DFT-PBEsol run on orthorhombic KH₂OCl (Cmcm) finished: conventional cell volume (40 atoms) = 717.0 Å³, volume per atom = 17.93 Å³
r2SCAN+U run on Pr2NiCrO6 (P21/c) finished: conventional cell volume = 233.4 Å³, number of formula units Z = 2
DFT-r2SCAN run on hexagonal Zr₃Co₂AuAl₃ (P-62m) finished: unit cell volume (Z = 1) = 151.6 Å³
r2SCAN+rVV10 run on trigonal SrZn₂As₂ (P-3m1) finished: unit cell volume = 110.2 Å³, number of formula units Z = 1
PET-OMat-S (machine-learned potential) run on RuNiGaMg (Pmmm) finished: unit cell volume (4 atoms) = 54.85 Å³
DFT-r2SCAN run on Cd4STe3 (P3m1) finished: volume of the unit cell = 261.3 Å³, number of formula units Z = 1
optB88-vdW run on ReMoS3Se (P3m1) finished: unit-cell volume (Z = 1) = 113.3 Å³, volume per atom = 18.88 Å³
EAM (force field) run on Zr2Ni (I4/mcm) finished: unit-cell volume (12 atoms) = 213.4 Å³